Calculated properties

We ran r2SCAN on YSc2Pd4In in R-3m and found that its occupation n_4d per Y atom is 2.1, its centre of gravity of the occupied Y 4d states with respect to the Fermi energy is -2.71 eV, its occupation n_3d per Sc atom is 1.7, its centre of gravity of the occupied Sc 3d states with respect to the Fermi energy is -2.32 eV, its occupation n_4d per Pd atom is 9.3 and its centre of gravity of the occupied Pd 4d states with respect to the Fermi energy is -3.46 eV.
When TlFeMo2O8 in Pnma, no. 62 is calculated with r²SCAN+U, the occupation n_6s per Tl atom is 1.9, the mean energy of the filled thallium 6s states measured from the valence band edge is -1.91 eV, the occupation n_6p per Tl atom is 0.4, the mean energy of the filled thallium 6p states measured from the valence band edge is -2.42 eV, the occupation n_3d per Fe atom is 5.5 and the mean energy of the filled iron 3d states measured from the valence band edge is -5.51 eV.
When LuP3O9 in Cc is calculated with r2SCAN, the occupation n_5d per Lu atom is 1.1, the mean energy of the filled lutetium 5d states measured from the valence band edge is -3.48 eV, the occupation n_4f per Lu atom is 14, the mean energy of the filled lutetium 4f states measured from the valence band edge is -1.15 eV, the occupation n_3p per P atom is 1.1 and the mean energy of the filled phosphorus 3p states measured from the valence band edge is -5.77 eV.
When PdSbO4 in P2/c, no. 13 is calculated with r2SCAN, the occupation n_4d per Pd atom is 8.1, the mean energy of the filled palladium 4d states measured from the valence band edge is -3.62 eV, the occupation n_5s per Sb atom is 0.7, the mean energy of the filled antimony 5s states measured from the valence band edge is -9.69 eV, the occupation n_5p per Sb atom is 1.1 and the mean energy of the filled antimony 5p states measured from the valence band edge is -6.31 eV.
When Rb2GaNpS5 in Cmc21, no. 36 is calculated with r²SCAN+rVV10, the occupation n_4p per Rb atom is 6.0, the mean energy of the filled rubidium 4p states measured from the valence band edge is -10.18 eV, the occupation n_4s per Ga atom is 1.0, the mean energy of the filled gallium 4s states measured from the valence band edge is -7.65 eV, the occupation n_4p per Ga atom is 1.7 and the occupation n_6d per Np atom is 2.5.
We ran r2SCAN on Au3Bi in R-3m, no. 166 and found that its occupation n_5d per Au atom is 9.7, its centre of gravity of the occupied Au 5d states with respect to the Fermi energy is -4.30 eV, its occupation n_6s per Bi atom is 2.0, its centre of gravity of the occupied Bi 6s states with respect to the Fermi energy is -10.99 eV, its occupation n_6p per Bi atom is 3.1 and its centre of gravity of the occupied Bi 6p states with respect to the Fermi energy is -3.17 eV.
We ran r2SCAN on Ca2Pd6As2P3 in I4/mmm and found that its occupation n_3p per P atom is 3.8 and its centre of gravity of the occupied P 3p states with respect to the Fermi energy is -4.63 eV.
When Hf3Zr4TiN8 in R-3m is calculated with r2SCAN, the occupation n_2p per N atom is 4.2 and the centre of gravity of the occupied N 2p states with respect to the Fermi energy is -5.52 eV.
We ran r2SCAN on Rb2ReH9 in P-62m, no. 189 and found that its occupation n_4p per Rb atom is 6.0, its mean energy of the filled rubidium 4p states measured from the valence band edge is -8.74 eV, its occupation n_5d per Re atom is 6.1, its mean energy of the filled rhenium 5d states measured from the valence band edge is -1.16 eV, its occupation n_1s per H atom is 1.2 and its mean energy of the filled hydrogen 1s states measured from the valence band edge is -1.16 eV.
We ran r2SCAN on U2Pt2In in P4/mbm, no. 127 and found that its occupation n_5s per In atom is 1.1, its centre of gravity of the occupied In 5s states with respect to the Fermi energy is -5.65 eV, its occupation n_5p per In atom is 1.9 and its centre of gravity of the occupied In 5p states with respect to the Fermi energy is -2.48 eV.
When C3S2Cl4 in P21/c, no. 14 is calculated with r²SCAN+rVV10, the occupation n_2p per C atom is 2.8, the occupation n_3p per S atom is 3.7, the mean energy of the filled sulfur 3p states measured from the valence band edge is -4.35 eV, the occupation n_3p per Cl atom is 5.1 and the mean energy of the filled chlorine 3p states measured from the valence band edge is -2.75 eV.
When Y11In6Si4 in I4/mmm, no. 139 is calculated with r2SCAN, the occupation n_4d per Y atom is 2.0, the centre of gravity of the occupied Y 4d states with respect to the Fermi energy is -1.73 eV, the occupation n_5s per In atom is 1.1, the centre of gravity of the occupied In 5s states with respect to the Fermi energy is -5.50 eV, the occupation n_5p per In atom is 2.4 and the centre of gravity of the occupied In 5p states with respect to the Fermi energy is -1.89 eV.